At the r2SCAN level, TiTaGe (space group I4/mmm) shows a unit cell volume (Z = 4) of 204.6 Å³.
According to r2SCAN, Dy₁₆O₂₃(O₂) (space group P1) has a volume of the unit cell (41 atoms) of 602.3 Å³ and a volume per atom of 14.69 Å³.
According to PBE, body-centered cubic sodium has a cell volume V of 72.91 Å³ and a number of atoms in the cell of 2.
According to HISS, LaPd4Zn (space group Cmmm) has a conventional cell volume of 218.7 Å³ and a number of formula units Z of 2.
According to rVV10, Sc₂SeO₅ (space group Aem2) has a conventional cell volume of 814.7 Å³ and a number of formula units Z of 8.
According to WC, KNa2Au3SbAs (space group R3m) has a volume of the conventional unit cell (hexagonal axes, 24 atoms) of 596.2 Å³.
According to PBEsol, Cu3Te2 (space group P-3m1) has a cell volume V of 93.92 Å³ and a number of formula units Z of 1.
According to r2SCAN+D3(BJ), CH₇N₇O₄ (space group Pc) has a cell volume V (Z = 2) of 339.4 Å³.